Computed values

| Formula | Symmetry | Theory | Remark | Total magnetic moment per formula unit [μB] |
|---|---|---|---|---|
| LiMnGe₂O₆ | C2/c, monoclinic | r2SCAN meta-GGA | - | 0.00 |
| Ru2Os2Ir3 | P-3m1 | r2SCAN meta-GGA | - | 0.00 |
| NaGaCl4 | P212121 | r2SCAN+rVV10 | - | 0.00 |
| Ra₂CePaO₆ (radium cerium protactinium oxide) | C2/m, monoclinic | r2SCAN meta-GGA | the magnetic order is undecided | 1.0 |
| Co3Zn | Imm2 | DFT (PBEsol) | another spin order may be lower | 4.20 |
| GeCrTe3 | R-3 | rVV10 | - | 3.00 |
| C15 LaOs₂ | Fd3̄m, cubic | r2SCAN meta-GGA | - | 0.00 |
| Ag₁₁Cu₄Ta₄SbTe₂₀ | P4̄, tetragonal | r2SCAN+rVV10 | - | 0.00 |
| AlMo₄N₅ (aluminum molybdenum nitride) | Pm, monoclinic | r2SCAN meta-GGA | - | 0.00 |
| Sr₄CaO₅ (strontium calcium oxide) | C2/m, monoclinic | r2SCAN0 | - | 0.00 |
| RbCr₃O₈ (rubidium chromium oxide) | C2/m, monoclinic | r2SCAN+U | - | 0.00 |
| Ni₆Mn₅Fe intermetallic | C2/m, monoclinic | HSEsol | another spin order may be lower | 25.88 |
| iron(II) diphosphate | P2₁/c, monoclinic | r2SCAN+U | - | 0.00 |
| Bi2CoFeO6 | P4mm | HSE06 hybrid DFT | - | 0.00 |
| BaVF₆ (barium vanadium fluoride) | R3̄m, rhombohedral | PBEsol+SOC | another spin order may be lower | 1.00 |
| Mg7Cd2Fe21O39N | Cm | r2SCAN meta-GGA | - | 75.00 |
| VCo₂Ni intermetallic | R3̄m, rhombohedral | r2SCAN meta-GGA | - | 1.14 |
| SrNi4Ge3 | P4/mmm | r2SCAN meta-GGA | - | 0.00 |
| Ni₃Ta₇O₂₀ (nickel tantalum oxide) | P2/c, monoclinic | r2SCAN meta-GGA | the magnetic order is undecided | 1.00 |
| Ba3BiN | Pm-3m | DFT (PBEsol) | - | 0.00 |
| Li3ReH6 | Fm-3m | SCAN | another spin order may be lower | 2.0 |
| Nb₅Pt₃ intermetallic | C2, monoclinic | r2SCAN meta-GGA | - | 0.00 |
| Li₂NdIn intermetallic | Fm3̄m, cubic | DFT (PBE) | not the ground state | 3.44 |
| caesium iodate | Pmn2₁, orthorhombic | r2SCAN meta-GGA | - | 0.00 |